Computed values

Formula & Space group & Method & Result \\
\hline
Sn3Pb6Si5 & R3m & PET-MAD-S 1.6 (machine-learned potential) & unit cell volume (hexagonal axes) 1340 Å³; number of formula units Z 3 \\
Zn2AuInO4 & P-6m2 & r2SCAN meta-GGA & cell volume V (Z = 2) 211.7 Å³ \\
InBr3 (indium(III) bromide) & R-3c & r2SCAN+rVV10 & volume of the unit cell (hexagonal axes, 24 atoms) 692.6 Å³; volume per atom 28.86 Å³ \\
InGaAl2O6 & P-3m1 & DFT-LDA & cell volume (10 atoms) 100.3 Å³ \\
Rb2Cu2TiS4 & P42/mcm & MS2 & conventional cell volume (18 atoms) 411.5 Å³ \\
SnO2 & P6422 & MACE-MPA-0 (machine-learned potential) & volume of the conventional unit cell 206.6 Å³; number of formula units Z 3 \\
Cu2ZnSiS4 & Pc & r2SCAN+D3(BJ) & cell volume V 282.1 Å³; number of formula units Z 2 \\
Au2SiO3 & P212121 & r2SCAN meta-GGA & volume of the unit cell 342.2 Å³; number of atoms in the cell 24 \\
Y2GeAs & Cmcm & DFT (PBEsol) & volume of the unit cell 369.0 Å³; number of atoms in the cell 16 \\
Na4Cl3Br & Pm-3m & DFT (PBEsol) & volume of the conventional unit cell 184.5 Å³; number of formula units Z 1 \\
SnSeS & Imma & r2SCAN meta-GGA & cell volume V 610.8 Å³; number of atoms in the cell 24 \\
Sr2SnC3 & P-1 & r2SCAN+rVV10 & volume of the conventional unit cell 1727 Å³; number of atoms in the cell 72; volume per atom 23.99 Å³ \\